DFT results

Task: estimate the r²SCAN result for Cs2HfCl6 (Fm-3m) (remark: doubtful).
Answer: hole effective mass (harmonic mean over directions) 2.075 m₀

Task: estimate the PBE+U result for Ba2SrTi3O9 (Cm) (-0.5% biaxial strain in the (001) plane) (remark: doubtful).
Answer: hole effective mass (harmonic mean over directions) 1.137 m₀, total energy per atom referenced to zero strain 0.726 meV per atom and mean in-plane stress σ<sub>∥</sub> (positive = tensile) -1.841 GPa

Task: estimate the GGA-PBE result for monoclinic Sc<sub>5</sub>InN<sub>6</sub> (C2/m).
Answer: hole effective mass (harmonic mean over directions) 0.511 m₀